First-principles data

Within r2SCAN+rVV10, C8H8ClCuN2 [P-1] is found to have a volume of the unit cell of 422.4 Å³ and a number of formula units Z of 2. Within r²SCAN, Ag5BiF8 [C2/m] is found to have a volume of the unit cell of 453.3 Å³ and a number of atoms in the cell of 28. corundum-type In2O3 [R-3c] was studied in GGA-PBEsol, where its volume of the unit cell (hexagonal axes) equals 379.9 Å³ and its number of formula units Z equals 6. Within HSE, strontium metatantalate (SrTa2O6) [Pnma] is found to have a volume of the unit cell (36 atoms) of 474.8 Å³. Within r2SCAN+rVV10, AsTeSe [C2/m] is found to have a volume of the unit cell (12 atoms) of 338.9 Å³. Within r²SCAN, GaAl7As8 [Pmm2] is found to have a volume of the unit cell of 365.7 Å³, a number of formula units Z of 1 and a volume per atom of 22.85 Å³. Ta3CN2 [Amm2] was studied in GGA-PBE, where its volume of the unit cell (12 atoms) equals 139.7 Å³ and its volume per atom equals 11.65 Å³. Bi6Se4S2Te3 [C2/m] was studied in HSE06+D3, where its volume of the unit cell (30 atoms) equals 912.7 Å³ and its volume per atom equals 30.42 Å³. Within r²SCAN, Nd7Ni6In2Sn [Amm2] is found to have a volume of the unit cell of 732.8 Å³, a number of formula units Z of 2 and a volume per atom of 22.90 Å³. C9H10N2 [P21] was studied in r2SCAN+rVV10, where its volume of the unit cell equals 372.1 Å³ and its number of atoms in the cell equals 42. TlAuHfSe3 [Cmcm] was studied in r²SCAN, where its volume of the unit cell equals 627.1 Å³ and its number of formula units Z equals 4. Within r²SCAN, NiRhF6 [R-3] is found to have a volume of the unit cell (hexagonal axes) of 282.0 Å³, a number of formula units Z of 3 and a volume per atom of 11.75 Å³. manganese disilicide (MnSi2) [Fm-3m] was studied in GGA-PBEsol, where its volume of the unit cell equals 161.4 Å³ and its number of atoms in the cell equals 12. Within rev-vdW-DF2, Bi2S2Te [I41md] is found to have a volume of the unit cell of 634.8 Å³ and a number of formula units Z of 4. Within GAM, Ba2LaSbO6 [R-3] is found to have a volume of the unit cell (hexagonal axes) of 498.6 Å³ and a number of atoms in the cell of 30. Within PET-MAD-S 1.6 (machine-learned potential), CsLiMoS4 [F-43m] is found to have a volume of the unit cell (Z = 4) of 1129 Å³.